We ran r2SCAN+rVV10 on K₂Au₂Se₃ (No. 15) and found that its electrons per atom (filled shells, K 3p) is 6.0, its band centre from the valence band top (filled shells, K 3p) is -13.60 eV, its electrons per atom (filled shells, Au 5d) is 9.6, its band centre from the valence band top (filled shells, Au 5d) is -3.20 eV, its electrons per atom (filled shells, Se 4p) is 4.6 and its band centre from the valence band top (filled shells, Se 4p) is -2.28 eV. We ran r2SCAN+rVV10 on Ta₂NiTe₆ (No. 12) and found that its nearest neighbours (Ni–Te) is 2.50 Å and its nearest neighbours (Ta–Te) is 2.79 Å.